C$_{13}$H$_{10}$CrO$_5$ (P-1, No. 2) by r2SCAN+rVV10 shifted to the HSE06 gap → refractive index at 589 nm in a direction 13° from the a axis 1.91, RI at 589 nm (25° from the c axis) 1.93, 589 nm refractive index along an indicatrix axis inclined at 6° to b 2.09
Ti$_5$MoIr$_6$ (Immm, No. 71) by DFT-r2SCAN → density of states at the Fermi energy including spin-orbit interaction 0.42 per eV per atom
YAlSe$_3$ (Pm, No. 6) by r2SCAN+rVV10 → volume 27.7 A^3/atom
Sc$_4$Mn$_2$Fe$_2$Si$_3$Ge (Pm, No. 6) by PBEsol+DMFT → largest screened d-shell local moment in the paramagnetic phase 2.757 Bohr magnetons, largest instantaneous d-electron local moment 3.135 Bohr magnetons
C15H12N2O (P-1) by r2SCAN with spin–orbit coupling → spin-orbit-induced spin splitting in the valence band 0.00 meV, spin-splitting parameter α of the valence band 0.00 eV Å, conduction-band spin splitting 0.00 meV, spin-splitting coefficient α$_{CB}$ 0.00 eV Å
β-Si$_3$N$_4$, nearest-neighbor Al$_\text{Si}$–Mg$_\text{Si}$ pair by DFT-r2SCAN → E$_b$ (Al$_\text{Si}^{0}$ + Mg$_\text{Si}^{-1}$ -> (Al$_\text{Si}$-Mg$_\text{Si}$)$^{-1}$, > 0 is attractive) 0.11 eV, E$_b$ (Al$_\text{Si}^{-1}$ + Mg$_\text{Si}^{-1}$ -> (Al$_\text{Si}$-Mg$_\text{Si}$)$^{-2}$, > 0 is attractive) -0.36 eV, E$_b$ (Al$_\text{Si}^{-1}$ + Mg$_\text{Si}^{-2}$ -> (Al$_\text{Si}$-Mg$_\text{Si}$)$^{-3}$, > 0 is attractive) -1.44 eV
LaHfN2 (Fd-3m) by DFT-r2SCAN → K$_0$ 197 GPa
Li$_6$NBr$_3$ (Ibca, No. 73), v$_\text{Li}$, 16f site at (0.11, 0.11, 0.46) by r2SCAN with HSE06 band edges → no-phonon line energy for electron trapping by the defect in charge state 0 1.78 eV, relaxation energy for electron capture in charge state 0 0.74 eV, average phonon energy for electron capture in charge state 0 54 meV, lower bound on the electron–phonon coupling strength (Huang–Rhys S) for electron capture at defect charge 0 13.8, classical barrier height E$_b$ for radiationless electron capture at defect charge 0 0.36 eV, emission peak energy for radiative electron capture in charge state 0 1.04 eV
Nb4Ir3Pt (P2/m) by DFT-r2SCAN → elastic modulus c$_{44}$ 79.0 GPa, elastic modulus c$_{55}$ 138 GPa, elastic modulus c$_{66}$ 109 GPa, elastic modulus c$_{15}$ 4.1 GPa, elastic modulus c$_{25}$ 26.5 GPa, elastic modulus c$_{35}$ 4.6 GPa
MoSi2O6 (C2/c), (110) surface, ending in O over MoO by r2SCAN+U → surface energy σ 1.00 J m⁻²
TaCoRh$_2$ (P4/mmm, No. 123) by DFT-r2SCAN → Ta 5d orbital occupancy per atom 3.8, centre of gravity of the occupied Ta 5d states with respect to the Fermi energy -3.32 eV, Co 3d orbital occupancy per atom 7.7, centre of gravity of the occupied Co 3d states with respect to the Fermi energy -2.23 eV, Rh 4d orbital occupancy per atom 8.3, centre of gravity of the occupied Rh 4d states with respect to the Fermi energy -3.05 eV
ZnBeSe2 (R3m) by DFT-r2SCAN → electric field gradient (EFG) V$_{zz}$ at zinc nuclei -0.23 ×10²¹ V/m², electric field gradient asymmetry η at the zinc nucleus 0.00, magnitude of e²qQ/h at the Zn site 0.667 MHz, frequency of the uppermost Zn NQR line 0.200 MHz, electric field gradient (EFG) V$_{zz}$ at beryllium nuclei -0.066 ×10²¹ V/m², electric field gradient asymmetry η at the beryllium nucleus 0.00
CaF2 (Fm-3m) by PBE+D3 → ω$_{TO}$(Γ) 243 cm^-1 [experiment: zone-centre TO phonon = 257 cm⁻¹ (fluorite, F1u mode, infrared)]
wurtzstannite Cu$_2$HgGeS$_4$, v$_\text{Hg}$ by DFT-HSE06 (remark: further charges may be stable) → (0/-1) acceptor level above the valence band 0.05 eV, (0/-1) acceptor level below the conduction band 1.13 eV, (-1/-2) double acceptor level above the valence band 0.20 eV, (-1/-2) double acceptor level below the conduction band 0.99 eV
Ta$_3$V$_8$Al (R3m, No. 160) by DFT-r2SCAN → Ta 5d orbital occupancy per atom 4.0, centre of gravity of the occupied Ta 5d states with respect to the Fermi energy -1.58 eV, V 3d orbital occupancy per atom 4.0, centre of gravity of the occupied V 3d states with respect to the Fermi energy -1.32 eV, Al 3p orbital occupancy per atom 2.6, centre of gravity of the occupied Al 3p states with respect to the Fermi energy -2.68 eV
MgHg$_4$Se$_5$ (I-4m2, No. 119) by r2SCAN with spin–orbit coupling (remark: The undoped crystal's own electrons and holes change the coefficient by 10 μV/K or more up to 10¹⁹ per cm³ at 300 K, up to 10²⁰ at 600 K and up to 10²⁰ at 900 K, and the second set's often at heavier doping and lower temperature too. Those values, of which some even have their sign reversed, hang on the gap, and on giving electrons and holes the same relaxation time. r2SCAN can close a real gap. HSE06 gives these bands a gap of 0.32 eV) → σ$_{aa}$/τ at zero doping and T = 300 K 0.62 ×10¹⁸ per Ω m s, σ$_{aa}$/τ at zero doping and T = 600 K 1.6 ×10¹⁸ per Ω m s, σ$_{aa}$/τ at zero doping and T = 900 K 3.0 ×10¹⁸ per Ω m s, intrinsic c-axis conductivity per unit relaxation time (σ$_c$/τ) at T = 300 K 0.36 ×10¹⁸ per Ω m s, intrinsic c-axis conductivity per unit relaxation time (σ$_c$/τ) at T = 600 K 1.1 ×10¹⁸ per Ω m s, intrinsic c-axis conductivity per unit relaxation time (σ$_c$/τ) at T = 900 K 2.0 ×10¹⁸ per Ω m s